First-principles data

At the r2SCAN+rVV10 level, IrK3Cl7 (Cm, monoclinic) shows a unit-cell volume (22 atoms) of 610.5 Å³.
At the optPBE-vdW level, Pd2S (P63/mmc, hexagonal) shows a conventional cell volume of 99.12 Å³ and a number of atoms in the cell of 6.
At the PET-OMat-S (machine-learned potential) level, AlSc4InYN7 (Imm2, orthorhombic) shows a unit cell volume (28 atoms) of 332.3 Å³.
According to r2SCAN+rVV10, C18H18OSi (P21, monoclinic) has a volume of the conventional unit cell of 711.4 Å³ and a number of formula units Z of 2.